Calculated properties

[r2SCAN] SrPtZnGa in R3m: energy above hull = 37 meV/atom, cohesive energy = 3.65 eV/atom, states at Fermi level = 0.39 per eV per atom, unenhanced Sommerfeld coefficient = 3.68 mJ/(mol K²), density = 7.65 g/cm³, formation energy with spin-orbit coupling = -0.687 eV/atom
[r²SCAN+rVV10] a-Te-Sb-Se (36 at.% Sb and 26 at.% Se, balance Te) (remark: a learned potential made the glass): vibrational entropy at 300 K = 5.83 k_B per atom, zero-point energy = 18.6 meV/atom
[r2SCAN] CdSiAsP in I212121: isochoric heat capacity (50 K) = 25.6 J/(mol K), isochoric heat capacity (100 K) = 50.4 J/(mol K), isochoric heat capacity (200 K) = 77.6 J/(mol K), isochoric heat capacity (298 K) = 88.0 J/(mol K), isochoric heat capacity (600 K) = 96.4 J/(mol K), isochoric heat capacity (1000 K) = 98.4 J/(mol K)
[r2SCAN] Zr4PdGe in P4/mcc: energy above hull = 37 meV/atom, cohesive energy = 5.73 eV/atom, states at Fermi level = 0.68 per eV per atom, unenhanced Sommerfeld coefficient = 9.54 mJ/(mol K²), density = 7.46 g/cm³
[r2SCAN] Zn4NiSc in No. 51: energy above hull = 39 meV/atom, cohesive energy = 2.73 eV/atom, states at Fermi level = 0.41 per eV per atom, unenhanced Sommerfeld coefficient = 5.76 mJ/(mol K²), density = 6.74 g/cm³
[r²SCAN+rVV10] Sn5GaTe6 in No. 12: energy above hull = 44 meV/atom, cohesive energy = 3.21 eV/atom, states at Fermi level = 0.32 per eV per atom, unenhanced Sommerfeld coefficient = 9.1 mJ/(mol K²), density = 6.48 g/cm³, formation energy with spin-orbit coupling = -0.252 eV/atom
[PBEsol+DMFT] GaRhZr in No. 189: electronic heat capacity coefficient γ = 5.046 mJ/(mol K²)
[PBEsol+DMFT] NiLa in No. 63: electronic heat capacity coefficient γ = 4.116 mJ/(mol K²) [measured: Sommerfeld coefficient 5 mJ/(mol K²)]
[r²SCAN+rVV10] HgCdTe2 in Pnma: vibrational entropy (50 K) = 61.2 J/(mol K), vibrational entropy (100 K) = 112.4 J/(mol K), vibrational entropy (200 K) = 175.6 J/(mol K), vibrational entropy (298 K) = 214.4 J/(mol K), vibrational entropy (600 K) = 283.2 J/(mol K), vibrational entropy (1000 K) = 334.0 J/(mol K)
[r2SCAN] SbO(AsO4) in P212121: vibrational entropy (50 K) = 7.7 J/(mol K), vibrational entropy (100 K) = 29.4 J/(mol K), vibrational entropy (200 K) = 79.1 J/(mol K), vibrational entropy (298 K) = 122.5 J/(mol K), vibrational entropy (600 K) = 221.2 J/(mol K), vibrational entropy (1000 K) = 303.8 J/(mol K)
[r²SCAN+DMFT at 600 K with a fixed double counting] TiV2C3 in C2/m: magnetic ions' share of the states at the poorer edge of the gap by DMFT, taken as 0 if there is no gap or a wide band sets it = 0.00 %, electronic heat capacity coefficient by DMFT = 7.68 mJ/(mol K²)
[r2SCAN] Na3NpZr2S6 in C2/m: energy above hull = 32 meV/atom, cohesive energy = 4.84 eV/atom, states at Fermi level = 0.35 per eV per atom, unenhanced Sommerfeld coefficient = 9.8 mJ/(mol K²), density = 4.47 g/cm³, formation energy with spin-orbit coupling = -1.766 eV/atom